Simulation summary

According to DFT (PBEsol), a RuCo4Ni(110) slab [Amm2] (5.3 Å film) has a density of electronic states g(E) within roughly 0.2 eV on either side of the Fermi level of 1.502 states/eV per atom, a spin polarization ratio near the Fermi energy of -32.31 % and a highest spin moment of any atom of 1.850 μ_B.
According to GAM, a substitutional Al impurity at the Hg site (site 1 of 3) in Hg5Zn2Te7 [F222] (1 in 10) (remark: doubtful) has an energy of substitution of 0.7 eV.